Calculated properties

Formula  Space group  Theory  Density of states within about 0.2 eV of the Fermi energy [states/eV per atom]
ZrAu5Ag2  I4/mmm  DFT (PBEsol)  0.345